Computed values

## In3Pt2 in P-3m1
PW91 results
theoretical energy gap: 0.00 eV